Computed values

r²SCAN run on Y2NiSi3 [Fmmm] finished: stiffness coefficient c44 = 71.6 GPa, stiffness coefficient c55 = 89.4 GPa, stiffness coefficient c66 = 71.6 GPa
MS-B86bl run on ZrV6Mn2 [C2/m, No. 12] finished: density of states within about 0.4 eV of the Fermi energy = 1.040 states/eV per atom
r²SCAN run on cubic boron monoarsenide [F-43m, No. 216] finished: magnetization M = 0.0 Bohr magnetons per atom
r²SCAN with spin–orbit coupling run on Na2PbVCl6 [R3, No. 146] finished: total spin magnetisation (μ₀M_spin) = 0.14 T
r²SCAN run on (100)-oriented BaSrCu2O4 surface [Amm2, No. 38], SrCuO2 termination above BaCuO2, from the bulk band edges finished: surface ionization potential = 4.1 eV
r²SCAN run on CsZn2(BO3)Cl2 [R32, No. 155] finished: n(O 2p) per atom summed over filled states = 5.2, centroid of the occupied O 2p PDOS (E_VBM = 0) = -3.00 eV, n(Cl 3p) per atom summed over filled states = 5.8, centroid of the occupied Cl 3p PDOS (E_VBM = 0) = -1.27 eV
r²SCAN+rVV10 with HSE06 band edges run on Pd3Sn(100)/Ta3N5(001) (remark: this method failed a lab check: a barrier's change between two metals on one substrate) finished: electron injection barrier = 0.97 eV, hole injection barrier = 1.27 eV
r²SCAN run on Ba3PaTi2O9 [P-3m1, No. 164] finished: n(Ba 5p) per atom summed over filled states = 5.9, occupied Ba 5p band center relative to the Fermi level = -13.73 eV, n(Pa 6d) per atom summed over filled states = 1.7, occupied Pa 6d band center relative to the Fermi level = -5.91 eV, n(Pa 5f) per atom summed over filled states = 1.6, occupied Pa 5f band center relative to the Fermi level = -4.83 eV